Calculated properties

Ca3AlGe2 (space group Pnma, No. 62)
functional: r2SCAN
cohesive energy per atom: 3.55 eV/atom
mass per unit volume: 3.12 g/cm3